First-principles data

- Bi$_{2}$PtY$_{5}$ [No. 62]: r2SCAN+rVV10 logarithmic volume derivative of the magnetic moment 1.62, inverse volume compressibility 63.2 GPa
- CaS (100)/Bi$_{2}$In$_{4}$S$_{9}$ (100) stack: r2SCAN+rVV10 with HSE06 band edges VBO (CaS relative to Bi$_{2}$In$_{4}$S$_{9}$) 0.801 eV, CBO (CaS relative to Bi$_{2}$In$_{4}$S$_{9}$) 1.89 eV
- AuPbF$_{4}$ [No. 2]: r2SCAN+rVV10 energy above the ground-state hull 18 meV/atom, energy of cohesion 3.59 eV atom⁻¹, theoretical density 8.39 g/cm^3, formation enthalpy with spin-orbit coupling -1.788 eV atom⁻¹
- CuSeO4·H2O [P-1]: r2SCAN square root of the a-axis mean-square displacement of Cu at 298 K 0.092 Å, rms vibrational amplitude of Cu in the b direction at 298 K 0.104 Å, root-mean-square displacement of copper along the c axis at 298 K 0.096 Å, square root of the a-axis mean-square displacement of H at 298 K 0.175 Å, rms vibrational amplitude of H in the b direction at 298 K 0.177 Å, root-mean-square displacement of hydrogen along the c axis at 298 K 0.182 Å
- Al$_{2}$AuPdTi$_{2}$ [No. 187]: r2SCAN magnon band width 291 meV
- Al$_{4}$NiY [No. 63]: r2SCAN Ni–Al nearest-neighbor distance 2.29 Å, first-neighbor distance r(Al–Al) 2.59 Å, Y–Al nearest-neighbor distance 2.99 Å
- Pt$_{3}$NiCo$_{4}$ [No. 71]: r2SCAN electric field gradient (EFG) V$_{zz}$ at nickel nuclei 0.94 ×10²¹ V/m², Ni quadrupolar coupling magnitude 3.68 MHz, highest-frequency Ni NQR line 1.93 MHz
- AgGe2AsS6 [C2/c]: r2SCAN electric field gradient (EFG) V$_{zz}$ at arsenic nuclei -12.5 ×10²¹ V/m², As quadrupolar asymmetry parameter η$_{Q}$ 0.25, As quadrupolar coupling magnitude 94.1 MHz, highest-frequency As NQR line 47.6 MHz
- AlZn$_{2}$CuSe$_{4}$ [No. 121], p-type conduction: HSE06+SOC highest power factor normalised by the relaxation time at 300 K with a Seebeck coefficient of magnitude no less than 100 microvolts per K 8.5 ×10¹⁰ W/(m K² s)
- Al$_{3}$La$_{6}$S$_{14}$ [No. 143]: r2SCAN calculated bandgap energy 0.00 eV
- CaRhPdSn2 [P4/nmm]: r2SCAN calculated bandgap energy 0.00 eV
- V$_{5}$B$_{2}$S [No. 140]: r2SCAN G-modulus 191 GPa, Young's modulus (Y) 456 GPa, Poisson ratio 0.20, theoretical density 6.04 g/cm^3, inverse volume compressibility 250 GPa, universal anisotropy index (5G_V/G$_{R}$ + K$_{V}$/K$_{R}$ − 6) 0.03
- Ru$_{6}$Nb$_{5}$Li [No. 71]: r2SCAN heat of formation -0.29 eV atom⁻¹
- CaAsS$_{3}$ [No. 148]: r2SCAN+rVV10 (remark: doubtful: it includes the strain energy of another functional's geometry) heat of formation -1.04 eV atom⁻¹
- Pd4Ag3Hg [Pmmm]: r2SCAN volume 16.4 A^3/atom
- n = 2 Ruddlesden–Popper Ti$_{2}$Sr$_{3}$O$_{7}$, hydrogen interstitial defect, under the most favorable growth conditions for the defect: r2SCAN with HSE06 band edges ΔE$_{f}$(q = +1) with the Fermi energy at the VBM -1.54 eV, ΔE$_{f}$(q = -1) with the Fermi energy at the VBM 5.01 eV
- TaLaO$_{4}$ [No. 14]: r2SCAN average Bader volume per La atom 18.8 Å³, average Bader volume per Ta atom 9.2 Å³, average Bader volume per O atom 14.2 Å³
- amorphous Zr51Si35Hf14 oxide: r2SCAN (remark: a learned potential made the glass) static dielectric constant ε$_{0}$ 14.7
- AgCd$_{2}$GaS$_{4}$ (100)/SnO$_{2}$ (110) stack: r2SCAN+rVV10 with HSE06 band edges VBO (AgCd$_{2}$GaS$_{4}$ relative to SnO$_{2}$) 2.10 eV, CBO (AgCd$_{2}$GaS$_{4}$ relative to SnO$_{2}$) 1.47 eV
- K$_{2}$GeH$_{2}$ (0 1 2) surface [No. 2]: r2SCAN work function 1.86 eV
- SnGa$_{2}$MgLi$_{4}$O$_{8}$ (1 0 0) surface [No. 78]: r2SCAN VBM depth below vacuum 6.20 eV
- LaPb$_{2}$TlS$_{4}$ [No. 10]: r2SCAN+rVV10 energy above the ground-state hull 58 meV/atom, energy of cohesion 4.29 eV atom⁻¹, theoretical density 6.80 g/cm^3, formation enthalpy with spin-orbit coupling -1.071 eV atom⁻¹
- AuCoSc$_{4}$ [No. 15]: r2SCAN stiffness matrix element C$_{11}$ 124 GPa, stiffness matrix element C$_{12}$ 63.7 GPa, stiffness matrix element C$_{13}$ 63.0 GPa, stiffness matrix element C$_{22}$ 121 GPa, stiffness matrix element C$_{23}$ 49.4 GPa, stiffness matrix element C$_{33}$ 112 GPa
- PbSb2Te4 [R-3m]: r2SCAN+SOC (remark: The undoped crystal's own electrons and holes change the coefficient by 10 μV/K or more up to 10¹⁸ per cm³ at 300 K, up to 10¹⁹ at 600 K and up to 10²⁰ at 900 K, and the second set's often at heavier doping and lower temperature too. Those values hang on the gap, and on giving electrons and holes the same relaxation time. r2SCAN usually makes a gap too narrow. HSE06 gives these bands a gap of 0.12 eV) undoped electrical conductivity over relaxation time at 300 K 0.25 ×10¹⁸ per Ω m s, undoped electrical conductivity over relaxation time at 600 K 1.2 ×10¹⁸ per Ω m s, undoped electrical conductivity over relaxation time at 900 K 3.1 ×10¹⁸ per Ω m s